Simulation summary

- BIn4Sb5 (Imm2, #44): PBEsol unit cell volume (Z = 2) 611.7 Å³, volume per atom 30.58 Å³
- La3PtSi2 (Pnma, #62): PBEsol volume of the unit cell 608.4 Å³, number of formula units Z 4
- Be2Mg5S4Se3 (R3m, #160): PET-MAD-S 1.6+D3(BJ) (machine-learned potential) unit cell volume (hexagonal axes) 895.8 Å³, number of formula units Z 3, volume per atom 21.33 Å³
- MoRhPd2 (R3m): r²SCAN unit cell volume (hexagonal axes) 176.8 Å³, number of formula units Z 3